Simulation summary

Compound; Space group; Functional; Result
BaMg2In4Ga; R-3m; r2SCAN; "unscreened Drude ħω_p 5.32 eV; minimum unscreened plasma energy over polarizations 2.76 eV; position of the lowest plasmon resonance 10.63 eV; LSPR quality factor −ε′/ε″ (λ = 633 nm) 0.67; solar-weighted absorptance of an optically thick sample 25 %; fraction of daylight transmitted by a 10-nm-thick film 17 %"
Al2ZnCu4Fe; P4/mmm, #123; r2SCAN; "unscreened Drude ħω_p 6.73 eV; minimum unscreened plasma energy over polarizations 6.49 eV; position of the lowest plasmon resonance 15.51 eV; LSPR quality factor −ε′/ε″ (λ = 633 nm) 0.19; solar-weighted absorptance of an optically thick sample 36 %; fraction of daylight transmitted by a 10-nm-thick film 29 %"
InPd9Y2; P4/mmm, #123; r2SCAN; "unscreened Drude ħω_p 3.47 eV; minimum unscreened plasma energy over polarizations 2.51 eV; position of the lowest plasmon resonance 9.44 eV; solar-weighted absorptance of an optically thick sample 45 %; fraction of daylight transmitted by a 10-nm-thick film 18 %; width of the hyperbolic region 0.00 eV"
Sc4MgCu2Ag; R-3m; r2SCAN; "unscreened Drude ħω_p 3.83 eV; minimum unscreened plasma energy over polarizations 3.50 eV; position of the lowest plasmon resonance 12.47 eV; LSPR quality factor −ε′/ε″ (λ = 633 nm) 0.09; solar-weighted absorptance of an optically thick sample 44 %; fraction of daylight transmitted by a 10-nm-thick film 39 %"
LaMgPtAu; R3m; r2SCAN; "unscreened Drude ħω_p 4.62 eV; minimum unscreened plasma energy over polarizations 3.51 eV; position of the lowest plasmon resonance 11.05 eV; LSPR quality factor −ε′/ε″ (λ = 633 nm) 0.27; solar-weighted absorptance of an optically thick sample 40 %; fraction of daylight transmitted by a 10-nm-thick film 39 %"
Pd9YSr2; R-3m, #166; r2SCAN; "unscreened Drude ħω_p 3.01 eV; minimum unscreened plasma energy over polarizations 2.31 eV; position of the lowest plasmon resonance 9.03 eV; LSPR quality factor −ε′/ε″ (λ = 633 nm) 0.30; solar-weighted absorptance of an optically thick sample 41 %; fraction of daylight transmitted by a 10-nm-thick film 26 %"
NiPdGa; P4/nmm; r2SCAN; "unscreened Drude ħω_p 5.32 eV; minimum unscreened plasma energy over polarizations 5.01 eV; position of the lowest plasmon resonance 16.89 eV; LSPR quality factor −ε′/ε″ (λ = 633 nm) 0.15; solar-weighted absorptance of an optically thick sample 43 %; fraction of daylight transmitted by a 10-nm-thick film 29 %"
CaPd2Sn; R-3m; r2SCAN; "unscreened Drude ħω_p 6.46 eV; minimum unscreened plasma energy over polarizations 5.01 eV; position of the lowest plasmon resonance 10.98 eV; LSPR quality factor −ε′/ε″ (λ = 633 nm) 0.81; solar-weighted absorptance of an optically thick sample 35 %"
Ni4LaAs3; P4/mmm, #123; r2SCAN; "unscreened Drude ħω_p 4.13 eV; minimum unscreened plasma energy over polarizations 3.27 eV; position of the lowest plasmon resonance 15.92 eV; LSPR quality factor −ε′/ε″ (λ = 633 nm) 0.18; solar-weighted absorptance of an optically thick sample 42 %; fraction of daylight transmitted by a 10-nm-thick film 34 %"
AlCd3Pt4; P4/mmm, #123; r2SCAN; "unscreened Drude ħω_p 6.30 eV; minimum unscreened plasma energy over polarizations 6.13 eV; LSPR quality factor −ε′/ε″ (λ = 633 nm) 0.46; solar-weighted absorptance of an optically thick sample 34 %; fraction of daylight transmitted by a 10-nm-thick film 34 %; width of the hyperbolic region 0.00 eV"
Sc3Se4; R-3m, #166; r²SCAN+rVV10; "unscreened Drude ħω_p 2.45 eV; minimum unscreened plasma energy over polarizations 0.70 eV; position of the lowest plasmon resonance 18.26 eV; interband threshold energy Eib 0.53 eV; solar-weighted absorptance of an optically thick sample 70 %; fraction of daylight transmitted by a 10-nm-thick film 61 %"
In3Ag3Sc2; Pmmm, #47; r2SCAN; "unscreened Drude ħω_p 5.03 eV; minimum unscreened plasma energy over polarizations 4.42 eV; position of the lowest plasmon resonance 11.42 eV; LSPR quality factor −ε′/ε″ (λ = 633 nm) 0.31; solar-weighted absorptance of an optically thick sample 36 %; fraction of daylight transmitted by a 10-nm-thick film 36 %"
Au6Pt6Sr; Immm, #71; r2SCAN; "unscreened Drude ħω_p 4.39 eV; minimum unscreened plasma energy over polarizations 4.18 eV; LSPR quality factor −ε′/ε″ (λ = 633 nm) 0.42; solar-weighted absorptance of an optically thick sample 35 %; fraction of daylight transmitted by a 10-nm-thick film 27 %; width of the hyperbolic region 0.00 eV"
AgMgSc2; Fm-3m, #225; r2SCAN; "unscreened Drude ħω_p 4.09 eV; position of the lowest plasmon resonance 11.57 eV; solar-weighted absorptance of an optically thick sample 46 %; fraction of daylight transmitted by a 10-nm-thick film 31 %; avg. Im ε_inter for λ from 800 to 2500 nm 19"
Cu2Ti2GeSiAs2; P-4m2, #115; r2SCAN; "unscreened Drude ħω_p 3.01 eV; minimum unscreened plasma energy over polarizations 1.97 eV; position of the lowest plasmon resonance 18.74 eV; solar-weighted absorptance of an optically thick sample 47 %; fraction of daylight transmitted by a 10-nm-thick film 23 %; width of the hyperbolic region 0.00 eV"
NdIr3B2; P6/mmm; r2SCAN; "unscreened Drude ħω_p 4.26 eV; minimum unscreened plasma energy over polarizations 3.51 eV; position of the lowest plasmon resonance 15.86 eV; solar-weighted absorptance of an optically thick sample 45 %; fraction of daylight transmitted by a 10-nm-thick film 21 %; width of the hyperbolic region 0.00 eV"